Computed values

At the r²SCAN+rVV10 level, Ti(0001) in contact with Sr-terminated SrHfO3(101) shows a spacing of 2.40 Å.
According to r²SCAN+rVV10, Al(111) in contact with Y2SiO5(001) has a spacing of 2.19 Å.